hybrid DFT (HSE06) predicts that monoclinic NiV2O6·4H2O(100) in C2/c, #15 (O-terminated, with VH beneath, from the bulk band edges) has a surface electron affinity of 4.0 eV. r2SCAN+rVV10 with HSE06 band edges predicts that a S dopant on a P site in orthorhombic AuK2P in Cmcm, #63 (in the growth limit that most favours this defect) has a formation energy with Fermi level at valence band top (charge +1) of 0.10 eV, a formation energy with Fermi level at valence band top (charge 0) of 1.55 eV and a formation energy with Fermi level at valence band top (charge -1) of 3.20 eV. r2SCAN+rVV10 gives tetragonal CuCs2I2Br4 in I4/mmm, #139 an effective density of valence states at 300 K of 1.4e+20 per cm³, a distance to the next valence band of its spin of 0.41 eV and a distance to the valence top of the other spin of 0.36 eV. DFT (r2SCAN) predicts that monoclinic AlCrV4 in P2/m, #10 has a magnetic moment of 0.0 μB per atom.